First-principles data

Within DFT-r2SCAN, CsNaPuO$_3$ (P2$_1$/m) is found to have an energy above hull (E$_{hull}$) of 58 meV per atom, a cohesive energy per atom of 4.71 eV per atom, a ρ of 6.17 g/cc and a formation energy per atom including spin-orbit coupling of -2.475 eV per atom.
Within r²SCAN+U+rVV10, CsKVCl6 (Cm) is found to have an energy above hull (E$_{hull}$) of 28 meV per atom and a ρ of 3.01 g/cc.
Within r²SCAN+rVV10, LiMg2InTe4 (I-42m) is found to have an energy above hull (E$_{hull}$) of 3 meV per atom, a cohesive energy per atom of 3.12 eV per atom, a ρ of 4.27 g/cc and a formation energy per atom including spin-orbit coupling of -0.877 eV per atom.
Rb$_2$NaAgBr$_4$ (Imma) was studied in r²SCAN+rVV10, where its energy above hull (E$_{hull}$) equals 55 meV per atom, its cohesive energy per atom equals 2.99 eV per atom and its ρ equals 4.12 g/cc.
Within r²SCAN+U, CuIrF6 (C2/c) is found to have an energy above hull (E$_{hull}$) of 0.0 meV per atom, a ρ of 6.32 g/cc and a formation energy per atom including spin-orbit coupling of -1.773 eV per atom.
Within r²SCAN+rVV10, C$_{11}$H$_{17}$NO (C2) is found to have an energy above hull (E$_{hull}$) of 135 meV per atom, a cohesive energy per atom of 4.56 eV per atom and a ρ of 1.21 g/cc.
LiPdPaS$_3$ (Cmcm) was studied in r²SCAN+rVV10, where its energy above hull (E$_{hull}$) equals 50 meV per atom, its cohesive energy per atom equals 5.10 eV per atom, its ρ equals 6.05 g/cc and its formation energy per atom including spin-orbit coupling equals -1.414 eV per atom.
Within DFT-r2SCAN, RbPF$_6$ (rubidium hexafluorophosphate) (R$\bar{3}$m) is found to have an energy above hull (E$_{hull}$) of 6 meV per atom, a cohesive energy per atom of 4.20 eV per atom and a ρ of 3.24 g/cc.
Within r²SCAN+U+rVV10, K$_2$MnGeBr$_6$ (R$\bar{3}$) is found to have an energy above hull (E$_{hull}$) of 42 meV per atom and a ρ of 3.76 g/cc.
Within r²SCAN+rVV10, Pb$_3$P$_2$S$_8$ (P2$_1$3) is found to have an energy above hull (E$_{hull}$) of 0.0 meV per atom, a cohesive energy per atom of 3.69 eV per atom, a ρ of 4.78 g/cc and a formation energy per atom including spin-orbit coupling of -0.478 eV per atom. Experiment gives it a density of 4.788 g/cm³ (cubic, X-ray density).
Within DFT-r2SCAN, Ag3IrF6 (P21/c) is found to have an energy above hull (E$_{hull}$) of 13 meV per atom, a cohesive energy per atom of 3.45 eV per atom, a ρ of 7.33 g/cc and a formation energy per atom including spin-orbit coupling of -1.354 eV per atom.
Within r²SCAN+rVV10, NaCeBrCl$_4$ (C2/m) is found to have an energy above hull (E$_{hull}$) of 102 meV per atom, a cohesive energy per atom of 3.83 eV per atom and a ρ of 2.88 g/cc.